Simulation summary

PET-OMAD-S (machine-learned potential) predicts that Ga<sub>2</sub>InP<sub>3</sub> [P3m1] has a shear modulus (Hill average) of 36.49 GPa, a Young's modulus (Hill average) of 93.62 GPa, an elastic constant C11 of 125.8 GPa, an elastic constant C12 of 46.29 GPa, an elastic constant C13 of 39.77 GPa and an elastic constant C33 of 143.8 GPa.